Simulation summary

formula & symmetry & case & functional & remark & result \\
\hline
TiSnGeO$_{6}$ & P$\bar{3}$1c & free carriers (electrons) & r2SCAN + SOC & - & max. power factor/τ (T = 300 K) 8.1 ×10¹⁰ W/(m K² s); max. power factor/τ (T = 600 K) 21 ×10¹⁰ W/(m K² s); max. power factor/τ (T = 900 K) 32 ×10¹⁰ W/(m K² s) \\
Cs2NaAsO4 & P21/m & electron transport & HSE06 + SOC & - & max. power factor/τ (T = 300 K) 2.6 ×10¹⁰ W/(m K² s); max. power factor/τ (T = 600 K) 7.4 ×10¹⁰ W/(m K² s); max. power factor/τ (T = 900 K) 13 ×10¹⁰ W/(m K² s) \\
tungsten digermanide & I4/mmm & free carriers (electrons) & r2SCAN + SOC & The undoped crystal's own electrons and holes change the coefficient by 10 μV/K or more up to 10²¹ per cm³ at 300 K, up to 10²¹ at 600 K and up to 10²¹ at 900 K, and the second set's often at heavier doping and lower temperature too. Those values hang on the overlap, and on giving electrons and holes the same relaxation time. HSE06 gives these bands no gap & max. power factor/τ (T = 300 K) 9.0 ×10¹⁰ W/(m K² s); max. power factor/τ (T = 600 K) 19 ×10¹⁰ W/(m K² s); max. power factor/τ (T = 900 K) 27 ×10¹⁰ W/(m K² s) \\
pyrochlore lanthanum dititanate & Fd$\bar{3}$m & holes & HSE06 + SOC & - & max. power factor/τ (T = 300 K) 29 ×10¹⁰ W/(m K² s); max. power factor/τ (T = 600 K) 42 ×10¹⁰ W/(m K² s); max. power factor/τ (T = 900 K) 42 ×10¹⁰ W/(m K² s) \\
potassium monouranate & I4/mmm & free carriers (electrons) & HSE06 + SOC & - & max. power factor/τ (T = 300 K) 7.9 ×10¹⁰ W/(m K² s); max. power factor/τ (T = 600 K) 15 ×10¹⁰ W/(m K² s); max. power factor/τ (T = 900 K) 23 ×10¹⁰ W/(m K² s) \\
Sr$_{2}$SnTe$_{2}$S$_{2}$ & P2$_{1}$/m & free carriers (electrons) & r2SCAN + SOC & The undoped crystal's own electrons and holes change the coefficient by 10 μV/K or more up to 10¹⁸ per cm³ at 600 K and up to 10¹⁹ at 900 K, and the second set's often at heavier doping and lower temperature too. Those values hang on the gap, and on giving electrons and holes the same relaxation time. r2SCAN usually makes a gap too narrow. HSE06 gives these bands a gap of 0.87 eV & (S²σ/τ)_max at T = 900 K subject to abs(S) ≥ 100 μV/K 35 ×10¹⁰ W/(m K² s) \\
Sr2CaO3 & P-3m1 & electrons & HSE06 + SOC & - & max. power factor/τ (T = 300 K) 11 ×10¹⁰ W/(m K² s); max. power factor/τ (T = 600 K) 30 ×10¹⁰ W/(m K² s); max. power factor/τ (T = 900 K) 53 ×10¹⁰ W/(m K² s) \\
CdZnSe2 & Cm & electrons & HSE06 + SOC & - & max. power factor/τ (T = 300 K) 1.4 ×10¹⁰ W/(m K² s); max. power factor/τ (T = 600 K) 3.8 ×10¹⁰ W/(m K² s); max. power factor/τ (T = 900 K) 6.9 ×10¹⁰ W/(m K² s) \\